First-principles data

Task: estimate the PBEsol result for ZrHfNb2N4 (P-6m2).
Answer: conventional cell volume 87.80 Å³ and number of formula units Z 1

Q: What does PBE give for Al2AsSb (#160)?
A: The conventional cell volume (hexagonal axes, 12 atoms) is 322.0 Å³.

Q: What does r²SCAN+U give for BCrF6 (#2)?
A: The conventional cell volume is 1034 Å³ and the number of atoms in the cell is 80.

Q: What does PBE give for the vanadium tungsten carbide VWC2 (#187)?
A: The conventional cell volume (4 atoms) is 45.99 Å³ and the volume per atom is 11.50 Å³.

Q: What does MACE-MPA-0 (machine-learned potential) give for Mo2RhNi (P4/mmm)?
A: The conventional cell volume (4 atoms) is 56.13 Å³.

Q: What does r2SCAN give for Zr7Ir3 (P63mc)?
A: The conventional cell volume is 423.8 Å³ and the number of formula units Z is 2.

Q: What does LDA give for MgIrLi2 (I4/mmm)?
A: The conventional cell volume is 109.9 Å³ and the number of formula units Z is 2.

Q: What does rev-vdW-DF2 give for Nb2S6Se4Sn3 (#156)?
A: The conventional cell volume is 338.1 Å³, the number of formula units Z is 1 and the volume per atom is 22.54 Å³.

Task: estimate the SCAN+rVV10 result for the yttrium nickel boride YNiB2 (#38).
Answer: conventional cell volume 107.9 Å³ and number of formula units Z 2

Task: estimate the PBEsol result for the scandium indium yttrium nitride Sc2InYN4 (#10).
Answer: conventional cell volume (Z = 1) 98.37 Å³

Task: estimate the r2SCAN result for CdSSe2Zn2 (#1).
Answer: conventional cell volume (12 atoms) 282.1 Å³ and volume per atom 23.50 Å³

Q: What does PBEsol give for TaNbRu4Co2 intermetallic (#139)?
A: The conventional cell volume is 214.9 Å³ and the number of formula units Z is 2.

Q: What does r²SCAN+rVV10 give for Y6GaBi2 intermetallic (#189)?
A: The conventional cell volume is 257.0 Å³ and the number of formula units Z is 1.

Task: estimate the r2SCAN result for the scandium indium gallium nitride ScInGa2N4 (#12).
Answer: conventional cell volume 170.9 Å³ and number of formula units Z 2

Q: What does PBEsol give for BiSbSn2Te5 (#36)?
A: The conventional cell volume (Z = 4) is 1222 Å³.

Task: estimate the r²SCAN+rVV10 result for CuCrZrSe4 (P4122).
Answer: conventional cell volume 603.7 Å³ and number of formula units Z 4

Task: estimate the PBE result for As2Ga2In3Sb3 (#44).
Answer: conventional cell volume (20 atoms) 628.6 Å³ and volume per atom 31.43 Å³

Q: What does PBE give for Sn5Bi3 intermetallic (#160)?
A: The conventional cell volume (hexagonal axes) is 754.7 Å³ and the number of atoms in the cell is 24.

Task: estimate the LDA+U result for the chromium cadmium indium fluoride CrCdInF6 (#149).
Answer: conventional cell volume (Z = 1) 142.0 Å³

Q: What does BLYP give for the hafnium molybdenum ruthenium silicide Hf2MoRu3Si3 (#38)?
A: The conventional cell volume (18 atoms) is 286.9 Å³.

Q: What does PBE give for the cesium potassium sodium antimonide CsKNaSb (#187)?
A: The conventional cell volume (4 atoms) is 228.4 Å³.

Q: What does PW91 give for Au3Ba2O8Sb3 (#155)?
A: The conventional cell volume (hexagonal axes, 48 atoms) is 798.5 Å³.

Task: estimate the r2SCAN result for Na2O4PRb (#121).
Answer: conventional cell volume (16 atoms) 232.3 Å³ and volume per atom 14.52 Å³

Q: What does PET-OMat-S+D3(BJ) (machine-learned potential) give for wurtzite indium monophosphide (#186)?
A: The conventional cell volume is 102.2 Å³, the number of formula units Z is 2 and the volume per atom is 25.56 Å³.

Q: What does r2SCAN give for the lithium calcium vanadium oxide LiCaVO4 (#74)?
A: The conventional cell volume (Z = 4) is 337.7 Å³.

Task: estimate the r2SCAN result for Sr3TaO6 (C2/m).
Answer: conventional cell volume 309.4 Å³ and number of atoms in the cell 20

Task: estimate the HSE06 result for AlB3N4 (P-43m).
Answer: conventional cell volume 55.20 Å³, number of atoms in the cell 8 and volume per atom 6.900 Å³

Q: What does r²SCAN+D3(BJ)-ATM+SOC give for the tantalum niobium nitride TaNb2N3 (#155)?
A: The conventional cell volume (hexagonal axes) is 193.8 Å³, the number of formula units Z is 3 and the volume per atom is 10.77 Å³.

Q: What does r2SCAN give for Nb5VCr2 intermetallic (#5)?
A: The conventional cell volume is 253.4 Å³ and the number of atoms in the cell is 16.

Task: estimate the EAM (force field) result for CoPtNi2 intermetallic (#12).
Answer: conventional cell volume (8 atoms) 92.97 Å³

Q: What does PET-OMat-S (machine-learned potential) give for GeSi3 (#115)?
A: The conventional cell volume is 84.50 Å³ and the number of formula units Z is 1.

Task: estimate the rev-vdW-DF2 result for RhAl3 intermetallic (#221).
Answer: conventional cell volume (4 atoms) 58.00 Å³ and volume per atom 14.50 Å³